Calculated properties

We ran r2SCAN+rVV10 on the rubidium dysprosium bismuth selenide Rb2DyBiSe4 in P2/m, no. 10 and found that its ΔE(VB1–VB2) is 0.28 eV.